Computed values

When C11H9AgClN3S (space group P-1) is calculated with r²SCAN+rVV10, the electrons per atom (filled shells, H 1s) is 0.7, the band centre from the valence band top (filled shells, H 1s) is -6.26 eV, the electrons per atom (filled shells, S 3p) is 3.8, the band centre from the valence band top (filled shells, S 3p) is -3.92 eV, the electrons per atom (filled shells, Cl 3p) is 5.7 and the band centre from the valence band top (filled shells, Cl 3p) is -1.96 eV.
We ran r²SCAN on CdSe8Zn7 (space group F-43m) (remark: signs depend on the cell's orientation) and found that its electrons' part of the Pockels coefficient (r41) is 2.35 pm/V.
We ran r²SCAN on HgAl2Se4 (space group Fd-3m) and found that its nearest neighbours (Al–Se) is 2.58 Å and its nearest neighbours (Hg–Se) is 2.63 Å.
We ran r²SCAN on Pd8Bi2Sb (space group C2/m) and found that its field gradient Vzz (Bi) is -16.9 ×10²¹ V/m², its field gradient's asymmetry (Bi) is 0.40, its quadrupole coupling size (Bi) is 172 MHz, its highest NQR line (Bi) is 28.3 MHz, its field gradient Vzz (Sb) is -6.42 ×10²¹ V/m² and its field gradient's asymmetry (Sb) is 0.26.
We ran r²SCAN on CuAg2Zn3 (space group Cmmm) and found that its permittivity at 633 nm (ε1) is -13 and its permittivity at 633 nm (ε2) is 3.8.
We ran SevenNet-0 (machine-learned potential) on copper germanium sulfide (space group Cmc21) and found that its lowest optical phonon at the zone centre (negative if imaginary) is 57.70 cm⁻¹.
We ran r²SCAN on Na3Pu3S8Te (space group R-3m) and found that its net moment is 1.0 μB per atom.
We ran r²SCAN+rVV10 shifted to the HSE06 gap on Br8FrTl3 (space group P-3m1) and found that its computed onset above band gap is 0.15 eV, its onset of direct absorption at 10 per μm is 2.99 eV, its direct absorption at 589 nm is 0.00 per μm and its efficiency of an ideal solar cell 0.5 μm thick by direct absorption is 12.7 %.
We ran r²SCAN+rVV10 on La4SbSe3 (space group Cmmm) and found that its band centre from the Fermi level (filled shells, Sb 5p) is -2.51 eV, its electrons per atom (filled shells, Se 4p) is 4.5 and its band centre from the Fermi level (filled shells, Se 4p) is -4.39 eV.
We ran GGA-PBEsol on Al4InP5 (space group R3m) and found that its static permittivity is 11.
When Rb3ZrS3 (space group C2/m) is calculated with r²SCAN+rVV10, the field gradient Vzz (Zr) is -7.61 ×10²¹ V/m², the field gradient's asymmetry (Zr) is 0.54, the quadrupole coupling size (Zr) is 32.4 MHz and the highest NQR line (Zr) is 9.24 MHz.
When a vertical LaOI/PtSe2 heterostructure of monolayers is calculated with r²SCAN+rVV10, the binding energy is 11.6 meV/Å², the spacing is 3.64 Å and the interface dipole is -0.128 eV.
We ran r²SCAN on YMg4Pd2 (space group P42/mnm) and found that its interband ε2 (0.5 eV) is 120, its interband ε2 (0.75 eV) is 58, its interband ε2 (1 eV) is 35, its interband ε2 (1.25 eV) is 24, its interband ε2 (1.5 eV) is 18 and its interband ε2 (2 eV) is 11.
When polonium monosulfide (space group P1) is calculated with r²SCAN+rVV10, the hole density of states mass is 2.1 m_e, the effective density of valence states at 300 K is 7.7e+19 per cm³ and the distance to the next valence band is 0.09 eV.
We ran r²SCAN+U on Fe2K3O4 (space group Fdd2) (T = 300 K) and found that its lattice thermal conductivity within one 100 nm grain (a) is 1.6 W/(m K), its lattice thermal conductivity within one 100 nm grain (b) is 1.7 W/(m K) and its lattice thermal conductivity within one 100 nm grain (c) is 1.1 W/(m K).
We ran r²SCAN+DMFT at 600 K with a fixed double counting on Co2Rh (space group I4/mmm) and found that its magnetic ions' share of the states at the poorer edge of the gap by DMFT, taken as 0 if there is no gap or a wide band sets it is 0.00 %.